Calculated properties

Calculations on RhTeS2 (C2/m) with LDA yield a density of states within about 0.4 eV of the Fermi level of 0.333 states/eV per atom.